r2SCAN+rVV10 gives a random alloy of Ge0.104Sn0.896Se in Pnma a volume of 27 Å³/atom.
r2SCAN+U gives CaMg6NiO8 in P4/mmm a rms displacement along one axis at 0 K (Ca) of 0.039 Å, a rms displacement along one axis at 0 K (Mg) of 0.049 Å, a rms displacement along one axis at 0 K (Ni) of 0.039 Å and a rms displacement along one axis at 0 K (O) of 0.053 Å.
HISS predicts that NiAgIn4 intermetallic in P4/mmm has a lowest optical phonon at the zone centre (negative if imaginary) of 72.39 cm⁻¹.
r2SCAN+rVV10 gives I41/amd TiO2(101) on F-43m GaN(110) a work of separation of 0.827 J/m², a shortest distance across of 1.92 Å and an interface dipole of 0.105 eV.
PET-MAD-S 1.6 (machine-learned potential) gives VPtAl intermetallic in F-43m a lowest optical phonon at the zone centre (negative if imaginary) of 226.5 cm⁻¹.
DFT-r2SCAN predicts that La2Ir4AuSn3 intermetallic in P-4m2 has a reflectance (450 nm) of 51 %, a reflectance (550 nm) of 47 %, a reflectance (633 nm) of 53 % and a reflectance (650 nm) of 55 %.
DFT-r2SCAN predicts that ordered ScSe0.75S0.25 in Cmmm has a resistivity rise at 300 K of 0.36 % per K, a resistivity at 77 K of 10 μΩ cm, a resistivity of 8nm wire along best of three axes at 300 K of 61 μΩ cm, a current weighted mean free path at 300 K of 3.1 nm, a Drude lifetime at 300 K of 6.3 fs and an electronic thermal conductivity by Wiedemann Franz at 300 K of 12 W/(m K).
SCAN+rVV10 gives the (010) surface of Ba2AuCu in Amm2 (11.3 Å film) (remark: doubtful: it includes the strain energy of another functional's geometry) a surface energy of 0.7 J/m2.
DFT-HSE06 gives Pt3Pd4Cu intermetallic in I4/mmm (under 15 GPa pressure) a density of states within about 0.2 eV of the Fermi level of 0.768 states/eV per atom.
DFT-r2SCAN gives yttrium oxyfluoride in P2_1/c (absolute temperature 300 K) a frequency below which heat is carried (50%) of 90 cm-1 and a frequency below which heat is carried (90%) of 338 cm-1.
revTPSS gives CaNiIn5 intermetallic in P4/mmm a volume of 22 Å³/atom.
DFT-r2SCAN gives LaPtCuGa2 intermetallic in P4/nmm an electrons per atom (filled shells, La 5d) of 2.2, a band centre from the Fermi level (filled shells, La 5d) of -2.56 eV, an electrons per atom (filled shells, La 4f) of 0.2, a band centre from the Fermi level (filled shells, La 4f) of -1.93 eV, an electrons per atom (filled shells, Pt 5d) of 8.9 and a band centre from the Fermi level (filled shells, Pt 5d) of -3.74 eV.
r2SCAN shifted to the HSE06 gap gives the strontium ytterbium osmium oxide Sr2YbOsO6 in P2_1/c a refractive index at 589 nm (perpendicular to the ab plane) of 2.24, a refractive index at 589 nm (along a) of 2.52 and a refractive index at 589 nm (along b) of 2.64.
r2SCAN with HSE06 band edges gives C on the O site in La3ONS2 in C2/m (remark: further charges may be stable) a transition level above valence band (+4/+2) of 1.70 eV, a transition level below conduction band (+4/+2) of 1.22 eV, a transition level above valence band (+2/+1) of 2.20 eV, a transition level below conduction band (+2/+1) of 0.73 eV, a transition level above valence band (+1/-1) of 2.30 eV and a transition level below conduction band (+1/-1) of 0.63 eV.
HISS predicts that PbSrCu2Lu2S6 in Amm2 ([100] axis strained uniaxially by -0.75%) (remark: doubtful) has an electron effective mass of 0.60 m_e.
r2SCAN+rVV10 gives the strontium scandium antimonide Sr2ScSb2 in Ibam a mean Bader basin volume (Sr) of 22.7 Å³, a mean Bader basin volume (Sc) of 14.8 Å³ and a mean Bader basin volume (Sb) of 56.6 Å³.
DFT-r2SCAN gives Sc4IrIn3 intermetallic in P4/mmm an interband ε2 (0.5 eV) of 56, an interband ε2 (0.75 eV) of 30, an interband ε2 (1 eV) of 28, an interband ε2 (1.25 eV) of 22, an interband ε2 (1.5 eV) of 19 and an interband ε2 (2 eV) of 17.
DFT-r2SCAN gives a Sn vacancy in a-SnO (atomic ratio Sn:O = 33.3:66.7) (avg. over sites) (remark: the same calculation in HSE06 failed its lab check; a learned potential made the glass) a transition level above valence band (-2/-3) of 1.76 eV, a transition level above valence band (-3/-4) of 1.28 eV and a transition level above valence band (-2/-4) of 1.52 eV.
DFT-r2SCAN predicts that the tantalum chromium gallium carbide TaCrGaC in P-3m1 has a mean Bader basin volume (Ta) of 13.8 Å³, a mean Bader basin volume (Cr) of 9.9 Å³, a mean Bader basin volume (Ga) of 18.7 Å³ and a mean Bader basin volume (C) of 10.7 Å³.
DFT-HSE06 predicts that rock-salt manganese sulfide has a calculated least direct gap of 3.46 eV.
r2SCAN+rVV10 shifted to the HSE06 gap predicts that RbBr2Cl in R3m has a calculated onset above band gap of 0.32 eV, an onset of direct absorption at 10 per μm of 3.60 eV, a direct absorption at 589 nm of 0.00 per μm and an efficiency of an ideal solar cell 0.5 μm thick by direct absorption of 1.1 %.
r2SCAN+rVV10 gives EuKPSe4 in Pnma a magnetisation of 0.41 T.
HSE06+BSE predicts that CCl3F3Pb in C2/m has a binding energy of the lowest direct exciton of 2.461 eV and an energy of the lowest bright exciton of 1.806 eV.
DFT-r2SCAN predicts that Y4Au9Al13 intermetallic in P-6m2 has a shear modulus of 43.2 GPa, a Young's modulus of 115 GPa, a Poisson ratio of 0.33, a density of 8.49 g/cm³, a hydrostatic bulk modulus of 116 GPa and a universal anisotropy index of 0.26.
DFT-r2SCAN predicts that AuSn5 in Cmmm has a reflectance (450 nm) of 84 %, a reflectance (550 nm) of 83 %, a reflectance (633 nm) of 82 % and a reflectance (650 nm) of 83 %.
Stillinger-Weber (force field) gives ordered ZnS0.5Te0.5 in R3m ((10-10) biaxial strain, ε = +2%) an energy relative to the unstrained cell of 8.225 meV/atom and a mean in-plane stress, positive in tension of 2.610 GPa.
HSE06+D3(BJ) gives GeAsSe in Pnna (+4.5% strain along the [100] axis, no transverse cell relaxation) a calculated smallest direct gap of 2.252 eV.
DFT-PBEsol gives the rhenium boride Re3B in Cmcm (remark: from a calculation that gave no moduli) an elastic constant C11 of 623 GPa, an elastic constant C12 of 284 GPa, an elastic constant C13 of 277 GPa, an elastic constant C33 of 593 GPa, an elastic constant C44 of -45.0 GPa and an elastic constant C66 of 246 GPa.
DFT-r2SCAN predicts that the (100) surface of Ca2Al2SiO7 in P21 (ending in half a plane of Ca over Ca) has a tensile surface stress averaged over directions of -2.1 N/m.
r2SCAN+U, at the ground state's structure predicts that Ba5B3O9CN in C222_1 has an estimated depth of Ce³⁺'s 5d level below the conduction band of 0.90 eV.
DFT-r2SCAN predicts that antiperovskite Mn3SnN in Pm-3m has a nearest neighbours (Mn–N) of 2.04 Å and a nearest neighbours (Mn–Sn) of 2.89 Å.
HSE06+BSE gives the magnesium hafnium titanium oxide Mg4HfTiO8 in P-1 a binding energy of the lowest direct exciton of 1.318 eV, an energy of the lowest bright exciton of 3.809 eV and a refractive index at 589 nm with excitons of 1.992.